First-principles data

We ran DFT-PBEsol on tetragonal dinickel boride (Ni₂B) (I4/mcm) and found that its lowest zone-centre optic mode frequency (negative when imaginary) is 159.1 cm-1.
We ran DFT-r2SCAN on orthorhombic Ga₂Nb₃Ti (Cmmm) and found that its Ti 3d electron count per atom (filled states) is 2.8, its occupied Ti 3d band center relative to the Fermi level is -1.31 eV, its Nb 4d electron count per atom (filled states) is 4.3, its occupied Nb 4d band center relative to the Fermi level is -1.92 eV, its Ga 4s electron count per atom (filled states) is 1.0 and its occupied Ga 4s band center relative to the Fermi level is -6.98 eV.